Computed values

When V2CH [I41/amd] is calculated with r²SCAN, the magnetic moment per atom is 0.0 μB/atom.
We ran r²SCAN on a-CuNbTiZrCo (atomic ratio Cu:Nb:Ti:Zr:Co = 22.5:22.5:22.5:22.5:10) (remark: a learned potential made the glass) and found that its dens. is 7.15 g/cm³.
We ran r2SCAN+rVV10 on RbTaOBr4 [C2] and found that its Vzz(Rb) is 3.08 ×10²¹ V/m², its Rb quadrupolar asymmetry parameter ηQ is 0.60, its modulus of the rubidium nuclear quadrupole coupling e²Qq/h is 9.95 MHz, its position of the highest-frequency peak in the rubidium NQR spectrum is 5.27 MHz, its Vzz(Ta) is -55.2 ×10²¹ V/m² and its Ta quadrupolar asymmetry parameter ηQ is 0.11.
We ran HSE06+D3 on a sheet of InSbSe3 [P3m1] (3 layers) and found that its cleaving energy is 0.3 J/m².
When Sr(H2PO2)2 [C2/c] is calculated with r2SCAN+rVV10, the valence-band density-of-states effective mass is 5.1 m_e, the effective valence band density of states (300 K) is 2.9e+20 per cm³ and the energy separation between the two highest valence bands is 0.00 eV.
We ran PET-MAD-S 1.6 (machine-learned potential) on Pd2AgSn [Fm-3m] and found that its Hill-averaged shear modulus GH is 23.14 GPa, its Hill-averaged Young's modulus is 65.44 GPa, its single-crystal elastic constant C11 is 132.8 GPa, its single-crystal elastic constant C12 is 124.6 GPa, its single-crystal elastic constant C44 is 59.02 GPa and its highest zone-center phonon frequency of the computed cell is 163.1 cm⁻¹.
When TiCoB [P-62m] is calculated with r²SCAN, the avg. Bader charge (Ti) is 1.54 e, the avg. Bader charge (Co) is -0.39 e and the avg. Bader charge (B) is -1.14 e.
When the hexagonal BN(0001)/monoclinic Ga2O3(100) interface is calculated with r2SCAN+rVV10, the ideal work of separation is 0.39 J/m², the shortest film–substrate distance is 2.99 Å and the interface dipole potential step ΔV is -0.28 eV.